We ran r2SCAN+rVV10 on I1 Te1 Ti1 (P63mc, no. 186) and found that its unit cell volume (Z = 2) is 174.8 Å³.
We ran WC on Mg2 Mn2 Ti1 (I4/mmm, no. 139) (remark: doubtful) and found that its cell volume (Z = 2) is 158.0 Å³.
We ran r2SCAN+SOC on Ge1 Nb2 Si1 Ta2 (P4mm, no. 99) and found that its volume of the conventional unit cell is 101.5 Å³ and its number of atoms in the cell is 6.
We ran PBEsol on In1 O4 Ta1 (P21/c, no. 14) and found that its cell volume V (Z = 4) is 290.6 Å³ and its volume per atom is 12.11 Å³.
We ran r2SCAN+rVV10 on B1 F6 Na3 (I-4, no. 82) and found that its unit cell volume (Z = 2) is 239.0 Å³.
When Al9 Mo1 Pt1 W1 (P312, no. 149) is calculated with PBEsol, the unit cell volume is 180.5 Å³ and the number of formula units Z is 1.
When rock-salt KH is calculated with PBEsol, the cell volume is 176.0 Å³, the number of atoms in the cell is 8 and the volume per atom is 21.99 Å³.
We ran PBEsol on Mo1 N6 W2 (C222, no. 21) and found that its unit cell volume is 373.3 Å³, its number of formula units Z is 2 and its volume per atom is 20.74 Å³.
We ran r2SCAN on Zn2GeSiAs4 (I-4) and found that its volume of the conventional unit cell is 351.8 Å³, its number of formula units Z is 2 and its volume per atom is 21.99 Å³.
When Ge2Au2Te5 (P-3m1) is calculated with PBEsol, the unit cell volume is 223.2 Å³, the number of atoms in the cell is 9 and the volume per atom is 24.81 Å³.
When Sb2 Se1 (P-3m1, no. 164) is calculated with HSE06+D3, the volume of the conventional unit cell (Z = 3) is 241.9 Å³.
When Ga2 P1 Sb1 (R3m, no. 160) is calculated with PET-OMat-S (machine-learned potential), the unit cell volume (hexagonal axes) is 304.2 Å³ and the number of formula units Z is 3.
We ran PBE on Au (Im-3m, no. 229) and found that its unit cell volume is 36.58 Å³, its number of atoms in the cell is 2 and its volume per atom is 18.29 Å³.
We ran r2SCAN+rVV10 on Ga1 I1 S1 (I41/a, no. 88) and found that its unit cell volume is 2940 Å³ and its number of formula units Z is 32.
When Ca4 Ge1 Se5 (I4, no. 79) is calculated with PET-OMAD-S (machine-learned potential), the cell volume (20 atoms) is 495.9 Å³.
When C1 Hf1 N1 Zr1 (Pmma, no. 51) is calculated with OFR2, the cell volume is 97.07 Å³ and the number of atoms in the cell is 8.
We ran PBE on Co1 Ni1 Sn2 (P-3m1, no. 164) and found that its cell volume V (4 atoms) is 71.09 Å³ and its volume per atom is 17.77 Å³.
We ran HSE06 on Pd2 Si2 Zr1 (I4/mmm, no. 139) and found that its unit cell volume is 157.1 Å³ and its number of formula units Z is 2.
When Ge3 Si1 Ti2 (C2221, no. 20) is calculated with PBEsol, the conventional cell volume is 361.4 Å³ and the number of formula units Z is 4.
When Pb1 Se3 Sn1 Zn1 (P3m1, no. 156) is calculated with r2SCAN (remark: doubtful: it relaxed to a cell whose proportions differ from the given one's by over 8%), the conventional cell volume (Z = 1) is 164.2 Å³.
We ran r2SCAN on Ba4 La1 O5 (I4, no. 79) and found that its unit cell volume (20 atoms) is 405.1 Å³.
When Al2 Pt1 Zr1 (Cmcm, no. 63) is calculated with r2SCAN, the unit cell volume is 273.6 Å³ and the number of atoms in the cell is 16.
When N2 Sc1 Zr1 (R-3m, no. 166) is calculated with PBEsol, the cell volume V (hexagonal axes) is 688.8 Å³ and the number of formula units Z is 15.
When As1 In2 Te1 (P-3m1, no. 164) is calculated with r2SCAN+rVV10, the volume of the unit cell is 257.3 Å³ and the number of atoms in the cell is 8.